Formula  Space group  Method  QSGW direct band gap [eV]
ZnGaPS  R3m  QSGW  3.44